Computed values

When monoclinic PtBrCl (P21, monoclinic) is calculated with HSE06+D3, the conventional cell volume is 140.1 Å³ and the number of formula units Z is 2.
When orthorhombic WNbIrPt (Pmm2, orthorhombic) is calculated with DFT-PBE, the conventional cell volume is 63.05 Å³ and the number of formula units Z is 1.
When rhombohedral MgIn2N2 (R-3m, rhombohedral) is calculated with DFT-HSE06, the conventional cell volume (hexagonal axes, Z = 3) is 217.2 Å³.
We ran DFT-HSE06 on Ti2GeO6 (P42/mnm) and found that its conventional cell volume (Z = 2) is 179.5 Å³ and its volume per atom is 9.974 Å³.
We ran PET-OMat-S (machine-learned potential) on Mo5Al3 (I4/mcm) and found that its conventional cell volume is 493.5 Å³ and its number of atoms in the cell is 32.
We ran DFT-PBE on MgZnSe2 (P63mc) and found that its conventional cell volume (8 atoms) is 202.1 Å³ and its volume per atom is 25.26 Å³.
We ran SevenNet-l3i5+D3(BJ) (machine-learned potential) on trigonal Cu2InAlO4 (P-3m1, trigonal) and found that its conventional cell volume (8 atoms) is 94.86 Å³.
When orthorhombic zinc silicon phosphide (Fdd2, orthorhombic) is calculated with PET-MAD-S 1.6 (machine-learned potential), the conventional cell volume (32 atoms) is 606.0 Å³ and the volume per atom is 18.94 Å³.